DFT results

## Hf₃TiRh₄Si₄ (#2)
PET-OMAD-S (machine-learned potential) results
volume of the conventional unit cell: 362.1 Å³
number of formula units Z: 2